DFT results

crystal & theory & bulk modulus [GPa] \\
\hline
weberite F$_7$InMgNa$_2$ & DFT (r2SCAN) & 57 \\